Simulation summary

| compound | symmetry | method | remark | result |
|---|---|---|---|---|
| HfV2TiO8 | Cmm2 | PBEsol+U | another spin order may be lower | net moment per formula unit 2.00 μB |
| CuAgCoBr4 | I-4 | DFT (LDA) | another spin order may be lower | magnetic moment per formula unit 3.00 μB |
| Hf2Pt2Co2ZnGa | P-4m2 | DFT (r2SCAN) | another spin order may be lower | total spin moment per formula unit 3.00 μB |
| Al2Br3Cl3 | P31m | r²SCAN+rVV10 | - | magnetic moment 0.00 μB/formula unit |
| La3Mn2S6Br | P2_1 | DFT (r2SCAN) | - | magnetic moment 0.00 μB/formula unit |
| Na2BiCu4O8 | P2_1/c | DFT (r2SCAN) | - | total spin moment 0.00 μB/formula unit |
| double perovskite Ba2CoWO6 | - | DFT-PBE | - | magnetic moment per formula unit 0.00 μB |
| zinc-blende MnS | - | OFR2 | in its own antiferromagnetic order | total spin moment per formula unit 0.00 μB |
| Rh2CdPb2 | P4/mbm | DFT (r2SCAN) | - | magnetic moment 0.00 μB/formula unit |
| Ni2RhPt | P4/mmm | DFT (r2SCAN) | - | magnetic moment 3.09 μB per formula unit |
| URhSn | P-62m | DFT (r2SCAN) | other calculations of this phase find no net moment | magnetic moment 2.33 μB/formula unit |
| MnFeO2 | C2/m | r²SCAN+U | - | magnetic moment 0.00 μB per formula unit |
| RbNaPdH2 | P4/nmm | hybrid DFT (HSE06) | - | net magnetic moment 0.00 μB/formula unit |
| TlBeCrS3 | Cmcm | DFT (r2SCAN) | - | net magnetisation per formula unit 0.00 μB |
| Ba2FeNbO6 | P4/mmm | HSE03 | not the ground state | net magnetisation per formula unit 5.00 μB |
| K2PuHfTe4 | P2/m | r²SCAN+rVV10 | - | total magnetization 5.99 μB per formula unit |
| TiRuFeAl | F-43m | AM05+SOC | other calculations of this phase find no net moment | net magnetic moment 0.80 μB per formula unit |
| SnP2Se6 | P-31c | r²SCAN+rVV10 | - | magnetic moment 0.00 μB per formula unit |
| Li2MgTiO4 | I-42m | hybrid DFT (HSE06) | - | total magnetization 0.00 μB per formula unit |
| BaSrLa2CoTe2O12 | R3 | PBEsol+SOC | another spin order may be lower | total magnetization 2.99 μB per formula unit |
| Cs2CuScBr6 | Fm-3m | DFT (r2SCAN) | - | total spin moment 0.00 μB per formula unit |
| BiMgO3 | R3 | DFT (r2SCAN) | - | net magnetic moment 0.00 μB/formula unit |
| CaCe2PbN | P4/mmm | DFT (r2SCAN) | - | total magnetic moment per formula unit 2.5 μB |
| Cs2PaI5Cl | I4mm | r²SCAN+rVV10 | - | net moment per formula unit 0.00 μB |
| Co2NiP6 | P2_1/c | DFT (r2SCAN) | - | total magnetic moment 0.00 μB/formula unit |
| KEuPSe4 | P2_1/m | PBE0 | - | magnetic moment 7.0 μB/formula unit |
| Ca2PdSiC6 | P-6m2 | DFT (r2SCAN) | - | total magnetic moment 0.00 μB/formula unit |
| GaAl15Si8Se8 | C2 | r²SCANh | - | magnetic moment 0.00 μB/formula unit |
| TiBiAl2O6 | R32 | SCAN | another spin order may be lower | magnetic moment 1.0 μB/formula unit |
| LaNiSb | P6_3/mmc | DFT-PBE | - | magnetic moment 0.00 μB per formula unit |
| Ca8Ru3N8 | C2/m | DFT (r2SCAN) | - | net magnetisation per formula unit 0.00 μB |
| Lu2ReTc3 | P63/mmc | DFT (r2SCAN) | - | net magnetic moment 0.00 μB per formula unit |